Crystal & System & Method & Remark & Result \\
\hline
dimorphite (tetraarsenic trisulfide) & Cd at an interstitial site & the study of a defect in DD-RSH-CAM (with r²SCAN+rVV10's lattice and size correction) & - & donor level below the CBM (DD-RSH-CAM) 1.11 eV; DD-RSH-CAM acceptor transition level of the defect relative to the valence band maximum 2.75 eV; distance of the deepest charge transition level from the closer band edge, calculated with DD-RSH-CAM 1.30 eV \\
orthorhombic calcium titanate & H at an interstitial site & a hydrogen-like model (on r²SCAN's band mass) & a hydrogen-like estimate & donor level below the CBM (DD-RSH-CAM) 0.00 eV; distance of the deepest charge transition level from the closer band edge, calculated with DD-RSH-CAM 0.00 eV \\